Computed values

Task: estimate the GFN1-xTB (tight binding) result for monoclinic AlB₄N₃P₂ (space group Cm).
Answer: conventional cell volume (Z = 2) 257.0 Å³

Q: What does DFT-PBEsol give for B2 TiRu?
A: The volume of the conventional unit cell is 28.25 Å³, the number of formula units Z is 1 and the volume per atom is 14.12 Å³.

Task: estimate the DFT-r2SCAN result for CdZnSn2O6 (space group R3).
Answer: volume of the unit cell (hexagonal axes, 30 atoms) 355.8 Å³

Task: estimate the DFT-PBEsol result for rhombohedral Li₂TaNbO₆ (space group R3).
Answer: unit cell volume (hexagonal axes) 314.8 Å³ and number of formula units Z 3

Task: estimate the PET-OMat-S (machine-learned potential) result for orthorhombic La₃LuCr₄C₂Si₄ (space group Amm2).
Answer: unit cell volume 503.3 Å³, number of formula units Z 2 and volume per atom 17.97 Å³

Task: estimate the DFT-PBEsol result for NaLiSe2 (space group P-6m2).
Answer: cell volume 87.65 Å³ and number of formula units Z 1

Q: What does DFT-r2SCAN give for Sc2(CN2)3 (space group P63/mcm)?
A: The unit-cell volume (22 atoms) is 305.1 Å³.

Task: estimate the vdW-DF3-opt1 result for monoclinic SnP (tin monophosphide) (space group Cm).
Answer: unit cell volume 207.1 Å³, number of atoms in the cell 8 and volume per atom 25.89 Å³